| compound | space group | method | remark | result |
|---|---|---|---|---|
| CoNbGe2 | P4/nmm | DFT (LDA) | doubtful: it includes the strain energy of another functional's geometry | ΔHf -0.40 eV per atom |
| Sr2AgAuO4 | C2/m | DFT-r2SCAN | - | √⟨u²⟩ per Cartesian component for Ag at 298 K 0.112 angstrom; √⟨u²⟩ per Cartesian component for Sr at 298 K 0.092 angstrom; √⟨u²⟩ per Cartesian component for Au at 298 K 0.076 angstrom; √⟨u²⟩ per Cartesian component for O at 298 K 0.097 angstrom |